Calculated properties

* Al2SiTe in #122: r²SCAN+rVV10 net magnetic moment per formula unit 0.00 μB
* Ca4Te3S in R3m: r2SCAN meta-GGA net magnetic moment per formula unit 0.00 μB
* Ir10CoNi in I4/mmm: r2SCAN meta-GGA (remark: another spin order may be lower) total spin moment 3.21 μB per formula unit
* SrPbFe4O6 in #65: DFT (PBE) (remark: another spin order may be lower) total spin moment 12.23 μB per formula unit
* BaBAsO5 in #152: r2SCAN meta-GGA net magnetic moment per formula unit 0.00 μB
* Li3Zr3Rh3Sn2Si in #44: r²SCAN+rVV10 magnetic moment 0.00 μB per formula unit
* Sc3AsO6 in #61: r²SCAN+rVV10 net magnetic moment 0.00 μB/formula unit
* Zr2Cu2Ga3 in #139: r2SCAN meta-GGA total magnetic moment 0.00 μB/formula unit
* Ba2RuO5 in #123: r2SCAN meta-GGA total magnetic moment 0.00 μB per formula unit
* LiYI3 in #182: r²SCAN+rVV10 net moment 0.00 μB/formula unit
* SrCu3O4 in #123: optB88-vdW+U (remark: other calculations of this phase find no net moment) magnetic moment 1.25 μB/formula unit
* CaHfNi2Sb2 in P-4m2: r2SCAN meta-GGA total spin moment 0.00 μB per formula unit
* FeAl in Pm-3m: AM05 (remark: other calculations of this phase find no net moment) magnetic moment 0.67 μB/formula unit
* Cs6TiS4 in #186: r²SCAN+rVV10 net magnetic moment per formula unit 0.00 μB
* SrCuSi in #194: r²SCAN+rVV10 total magnetic moment 0.00 μB per formula unit
* NaScTi2O6 in #7: r2SCAN meta-GGA total magnetic moment 0.00 μB per formula unit